Computed values

* Ru-Al compound RuAl6 (Cmcm, no. 63), (110) facet, top layer Al, then 2 Al: r2SCAN meta-GGA average surface stress (fxx + fyy)/2 (positive in tension) 2.2 N/m
* KHCO3 (P2_1/c, no. 14): HSE06 hybrid DFT theoretical min. direct gap 7.20 eV
* TiP/6H-SiC (0001) interface: r²SCAN with HSE06 band edges (remark: this method failed its lab check) n-type Schottky barrier height 0.68 eV, p-type Schottky barrier height 2.23 eV
* Rh-Zn-Al compound Rh4Zn3Al (P4/mmm, no. 123): r2SCAN meta-GGA avg. Bader vol. (Rh) 17.4 Å3, avg. Bader vol. (Zn) 10.5 Å3, avg. Bader vol. (Al) 4.9 Å3
* NaFeMo2O8 (sodium iron molybdenum oxide) (C2/c, no. 15), (100) facet, top layer O, then MoO and O: r²SCAN+U outward relaxation of surface O atoms relative to the slab center -0.10 angstrom
* EuVF6 (europium vanadium fluoride) (R-3, no. 148): HSE06 hybrid DFT maximum absolute site-projected moment within Eu spheres 5.91 Bohr magnetons, maximum absolute site-projected moment within V spheres 1.51 Bohr magnetons
* Mo9O25 (Pc): r²SCAN+U ΔHf -1.92 eV atom⁻¹
* Al on β-Ga2O3(100): r2SCAN meta-GGA γ_int -4.44 J/m2
* tetragonal CuBS2 (103) covered by cubic C (111): r²SCAN+rVV10 shortest nearest-neighbor distance across the interface 1.65 angstrom
* La2BiInO7 (lanthanum bismuth indium oxide) (Imma, no. 74), mobile holes (h⁺): r²SCAN + spin-orbit coupling (PF/τ)_max (300 K) 6.0 ×10¹⁰ W/(m K² s), (PF/τ)_max (600 K) 13 ×10¹⁰ W/(m K² s), (PF/τ)_max (900 K) 16 ×10¹⁰ W/(m K² s)
* B-Nb2O5, Ge(Nb) center, 1-in-8 replacement: r²SCAN+D3(BJ)-ATM net spin magnetic moment per cell 1 Bohr magnetons, maximum local spin moment 0.743 Bohr magnetons
* Cd4TeSe3 (Pmm2): r2SCAN meta-GGA rigidity modulus 15 GPa, Young's modulus 41 GPa
* Ir-Ni-Pd compound IrNiPd4 (Amm2, no. 38), -0.75% isotropic strain within the (001) plane: GGA-PBEsol atomic volume 13.8 Å3/atom
* Ti-Ta-Zn compound Ti2Ta2Zn (Fmmm, no. 69), (100) facet, 5.2 Å thick film: HSE06 hybrid DFT D(E) averaged from about 0.2 eV below to about 0.2 eV above EF 0.838 states/eV per atom
* Ba2AuSb (barium gold antimonide) (R-3m, no. 166): r2SCAN meta-GGA lowest zone-center optical phonon frequency (negative if imaginary) 39.87 cm-1, isotropic average of the lattice thermal conductivity tensor at 300 K 0.597 W/(m·K), κph(300 K) perpendicular to the c axis 0.587 W/(m·K), phonon thermal conductivity along the c-axis at 300 K 0.615 W/(m·K), directionally averaged lattice thermal conductivity at 300 K without isotope scattering 0.597 W/(m·K)
* CsYInTe3 (cesium yttrium indium telluride) (P2_1/m, no. 11): r²SCAN+rVV10 ρλ along the worst axis 476 ×10⁻¹⁶ Ω m²
* Rh-Co-Ga compound Rh2CoGa (Fm-3m, no. 225): r2SCAN meta-GGA cohesive energy 4.98 eV atom⁻¹, ρ 10.6 g cm⁻³
* Pd-Cu compound Pd8Cu (I4/mmm, no. 139): r2SCAN meta-GGA reflectance at a wavelength of 450 nm 68 %, reflectance at a wavelength of 550 nm 70 %, reflectance at a wavelength of 633 nm 73 %, reflectance at a wavelength of 650 nm 73 %
* Zr (0001)/C-terminated W2C (110) (ζ-Fe2N type): r²SCAN+rVV10 (remark: this method failed its lab check) separation work 4.62 J/m2, adhesion work (no more than twice the surface energy of the metal) 3.90 J/m2, equilibrium wetting angle θeq 0 °
* Co-Pt-Ni compound CoPtNi2 (P4/mmm, no. 123): GGA-PBEsol lowest zone-center optical phonon frequency (negative if imaginary) 146.4 cm-1
* (C8H12N2)(C2H2O4) (P-1, no. 2): HSE06 hybrid DFT theoretical min. direct gap 4.28 eV, theoretical Eg^SOC 4.28 eV
* In6WO12 (indium tungsten oxide) (R-3, no. 148), O(i) center, defect formation energy minimized over growth conditions: r²SCAN with HSE06 band edges defect formation energy E^f for a mid-gap Fermi level 2.68 eV
* LaPdAl3 (I-4m2): r2SCAN meta-GGA D(EF) 0.44 per eV per atom
* Ag2BeSnS4 (silver beryllium tin sulfide) (I-4, no. 82), mobile holes (h⁺): HSE06 + spin-orbit coupling Seebeck coefficient at 300 K and a carrier concentration of 1e+18 cm⁻³ 636 μV K⁻¹, Seebeck coefficient at 300 K and a carrier concentration of 1e+19 cm⁻³ 441 μV K⁻¹, Seebeck coefficient at 300 K and a carrier concentration of 1e+20 cm⁻³ 264 μV K⁻¹, Seebeck coefficient at 300 K and a carrier concentration of 1e+21 cm⁻³ 122 μV K⁻¹